Ag3Sn2Ge3P6 [I-43m, no. 217], T/K = 600
functional: r2SCAN
cubic forces at classical thermal displacements percent of harmonic: 24
four phonon percent of heat carrying phonons scattering: 23
tunnelling percent of conductivity: 39

ScZr5 [Cm, no. 8]
functional: r2SCAN
calculated band gap: 0.00 eV

(1 1 0)-oriented Ti4MnCo5 surface [P4/mmm, no. 123], 4.2 Å thick
functional: PBEsol
mean distance to the nearest neighbour: 2.337 Å
distance between the film's outermost nuclei: 2.181 Å
shortest distance between two atoms: 2.309 Å

Ba2PtAuAs2 [P-6m2, no. 187]
functional: r2SCAN+rVV10
bulk modulus: 69 GPa

MoNi12Ga3 [P4/mmm, no. 123]
functional: r2SCAN
electrons per atom (filled shells, Mo 4d): 5.3
band centre from the Fermi level (filled shells, Mo 4d): -3.90 eV
electrons per atom (filled shells, Ni 3d): 8.8
band centre from the Fermi level (filled shells, Ni 3d): -2.10 eV
electrons per atom (filled shells, Ga 4s): 1.3
band centre from the Fermi level (filled shells, Ga 4s): -7.54 eV

VCrGeC [P-3m1, no. 164]
functional: r2SCAN
electrons per atom (filled shells, Ge 4p): 2.8
band centre from the Fermi level (filled shells, Ge 4p): -3.76 eV
electrons per atom (filled shells, C 2p): 3.3
band centre from the Fermi level (filled shells, C 2p): -4.64 eV

Ta2NbIn [P4/mmm, no. 123]
functional: r2SCAN
reflectance (450 nm): 55 %
reflectance (550 nm): 55 %
reflectance (633 nm): 56 %
reflectance (650 nm): 56 %

La12Co6Cu [Im-3, no. 204]
functional: r2SCAN
density: 6.70 g/cm³